Calculated properties

monoclinic Li₂MnS₆V₂ [C2/m] | HSE06 | calculated band gap: 0.05 eV
rhombohedral CN₄Ti₅ [R3̄m] | r²SCAN+rVV10 | density: 5.34 g/cm³ | energy above competing phases: 11 meV/atom | cohesive energy: 6.98 eV/atom | states at Fermi level: 0.39 per eV per atom